DFT results

Task: estimate the PBEsol result for MgCuO2 (space group Pmn21, no. 31).
Answer: cell volume V (Z = 2) 92.13 Å³